DFT results

DFT (r2SCAN) run on NiCo5Fe2 in I4/mmm, no. 139 finished: site moments (Fe) = 2.95 μB, site moments (Ni) = 0.72 μB